{"formula": "hexagonal NaBeN", "sg": "P63/mmc, no. 194", "xc": "r2SCAN meta-GGA", "density [g/cm³]": 2.57, "energy above competing phases [meV/atom]": 74, "cohesive energy [eV/atom]": 3.89}
{"formula": "RbMnFeF6", "sg": "Imma", "xc": "r2SCAN+U", "density [g/cm³]": 3.53, "energy above competing phases [meV/atom]": 6}